Calculated properties

crystal; symmetry; theory; result
K2PdF3Br; Amm2; DFT-PBEsol; unit-cell volume (Z = 2) 279.3 Å³
FeCoP2; P21/m; DFT-r2SCAN; "unit-cell volume 89.44 Å³; number of formula units Z 2"